crystal & space group & case & method & remark & result \\
\hline
Pt$_{5}$Ga$_{3}$(201) slab & Cmmm & - & DFT-r2SCAN & perhaps lowered by a distortion & surface energy per unit area 1.4 J m⁻² \\
PbCuNiF6 & C2/c & - & r2SCAN+U & - & average Bader volume of Pb 22.2 Å3; average Bader volume of Cu 8.8 Å3; average Bader volume of Ni 8.8 Å3; average Bader volume of F 14.6 Å3 \\
BeZnGe2As4 & I-4 & - & DFT-r2SCAN & - & Pugh ratio (K/G) 1.45; longitudinal wave speed c$_{L}$ 5.25 km s⁻¹; transverse sound velocity 3.15 km s⁻¹; v$_{m}$ 3.48 km s⁻¹; θ$_{Debye}$ 375 K; minimum lattice thermal conductivity 0.84 W/m-K \\
K2NiF4-type Sr$_{2}$VO$_{4}$(100) slab & - & 9.4 Å film & MACE-MPA-0 (machine-learned potential) & - & surface energy per unit area 0.9 J m⁻² \\
La$_{4}$IrSn & C2/c & - & DFT-r2SCAN & - & interband ε$_{2}$ at 3 eV 13; interband ε$_{2}$ at 5 eV 7.6 \\
P6$_{3}$/mmc Zr$_{2}$InN(10$\bar{1}$0)/Pm$\bar{3}$m Ca$_{3}$SnO(110) junction & - & - & r2SCAN+rVV10 & - & shortest distance across the interface 2.71 Å; interface dipole barrier 1.63 eV \\
Hf$_{3}$Zn$_{2}$(110) slab & P4/mmm & 4.6 Å film & PET-MAD-S 1.6 (machine-learned potential) & - & surface energy per unit area 1.9 J m⁻² \\
Sr$_{2}$SF$_{2}$ & P$\bar{3}$m1 & - & DFT-r2SCAN & - & Pugh ratio (K/G) 1.78; longitudinal wave speed c$_{L}$ 5.23 km s⁻¹; transverse sound velocity 2.96 km s⁻¹; v$_{m}$ 3.29 km s⁻¹; θ$_{Debye}$ 357 K; minimum lattice thermal conductivity 0.82 W/m-K \\